* zinc-blende BP (F-43m): HSE06+D3 cell volume V (8 atoms) 90.16 Å³
* Ba2 Ir1 Mg1 O6 (Fm-3m): MACE-MPA-0 (machine-learned potential) unit cell volume 551.3 Å³, number of formula units Z 4
* Bi1 Cs1 I6 In1 Rb1 (R3): DFT (LDA) unit-cell volume (hexagonal axes, Z = 3) 1340 Å³
* Ag1 Cu2 Pd3 (P-3m1): MS-B86bl volume of the conventional unit cell (Z = 1) 84.93 Å³
* Cu1 Zr1 (Cm): DFT (r2SCAN) cell volume 277.8 Å³, number of atoms in the cell 16
* C2 Hg1 Mg1 O6 (R-3): MACE-MPA-0 (machine-learned potential) conventional cell volume (hexagonal axes) 331.4 Å³, number of formula units Z 3
* Ba1 Lu2 O5 Zn1 (Immm): hybrid DFT (HSE06) volume of the conventional unit cell 241.9 Å³, number of atoms in the cell 18
* O1 Sn1 (Fm-3m): DFT (LDA) conventional cell volume (8 atoms) 125.3 Å³
* Pt1 Sc2 (Pnma): DFT (r2SCAN) unit cell volume 244.0 Å³, number of formula units Z 4, volume per atom 20.33 Å³
* Ge1 Ni2 Si1 (P21/m): MACE-MPA-0 (machine-learned potential) conventional cell volume 103.1 Å³, number of formula units Z 2
* Co1 Fe2 Pt1 (I4/mmm): DFT (PBEsol) unit cell volume 97.09 Å³, number of formula units Z 2
* Al1 Cu1 Mg2 S4 (I-42m): hybrid DFT (HSE06) unit cell volume 331.2 Å³, number of formula units Z 2